Calculated properties

r2SCAN, by a search for non-collinear orders gives MnIn2AlO6 (P-6m2) a net moment with spins free to turn of 0.00 μB per formula unit.
r2SCAN, by a search for non-collinear orders gives KBiIrO6 (P312) a net moment with spins free to turn of 0.00 μB per formula unit.